* SrFePuO6 (space group P-31c): r2SCAN+U mean Bader basin volume (Sr) 17.7 Å³, mean Bader basin volume (Fe) 7.8 Å³, mean Bader basin volume (Pu) 13.1 Å³, mean Bader basin volume (O) 15.6 Å³
* CaYCuTe3 (space group P21/m), (010) surface, 6.3 Å film: BLYP calculated smallest direct gap 0.303 eV